According to r2SCAN meta-GGA, Cu2ZrSe3 (C2/m) has an electron band mass of 0.78 mₑ.